Rh5IrSe8 (space group P2/m) was studied in r²SCAN, where its unit-cell volume equals 782.5 Å³ and its number of formula units Z equals 3. SrCaAuAg (space group Amm2) was studied in r2SCAN+SOC, where its unit-cell volume equals 224.4 Å³ and its number of formula units Z equals 2. gamma-indium(II) selenide was studied in PBEsol+D3(BJ), where its unit-cell volume (hexagonal axes) equals 335.4 Å³, its number of atoms in the cell equals 12 and its volume per atom equals 27.95 Å³. Within MACE-MPA-0+D3(BJ) (machine-learned potential), LaGeTe3 (space group P-31m) is found to have a unit-cell volume (Z = 2) of 341.5 Å³ and a volume per atom of 34.15 Å³. Within r²SCAN, orthorhombic Cs₂AgV₂O₇ (cesium silver vanadium oxide) (space group Imm2) is found to have a unit-cell volume of 604.8 Å³, a number of formula units Z of 2 and a volume per atom of 25.20 Å³. MgAgInSe2S (space group P1) was studied in r²SCAN, where its unit-cell volume (Z = 1) equals 157.0 Å³. Within r²SCAN, Mo6BGe2 (space group P-31m) is found to have a unit-cell volume of 149.0 Å³ and a number of formula units Z of 1. YCu2 (space group Imma) was studied in PBE+D3, where its unit-cell volume (12 atoms) equals 205.8 Å³. Within PET-OMat-S (machine-learned potential), tetragonal Mo-Rh-Co compound MoRh₂Co (space group I4/mmm) is found to have a unit-cell volume (Z = 2) of 109.2 Å³. Within PET-OMat-S (machine-learned potential), cubic Mg-Zr-Ir-Al compound MgZrIrAl (space group F4̄3m) is found to have a unit-cell volume of 268.3 Å³ and a number of formula units Z of 4. orthorhombic CaScGaO₄ (calcium scandium gallium oxide) (space group Pnma) was studied in HSE, where its unit-cell volume (28 atoms) equals 306.9 Å³. Within r2SCAN+rVV10, orthorhombic La₂SbSe₅ (space group Pbam) is found to have a unit-cell volume of 411.5 Å³, a number of formula units Z of 2 and a volume per atom of 25.72 Å³. Within WC, tetragonal V-Fe-Ga compound V₄Fe₅Ga (space group P4/mmm) is found to have a unit-cell volume (Z = 1) of 115.9 Å³. rhombohedral In₃GaO₆ (indium gallium oxide) (space group R3) was studied in LDA, where its unit-cell volume (hexagonal axes) equals 352.4 Å³ and its number of formula units Z equals 3. tetragonal Eu-Ga-Al compound EuGa₂Al₂ (space group I4/mmm) was studied in r²SCAN, where its unit-cell volume equals 199.5 Å³ and its number of formula units Z equals 2. Within HSE06+D3, rhombohedral ordered Hg₀.₂Cd₀.₈S (space group R3m) is found to have a unit-cell volume (hexagonal axes) of 737.4 Å³, a number of atoms in the cell of 30 and a volume per atom of 24.58 Å³.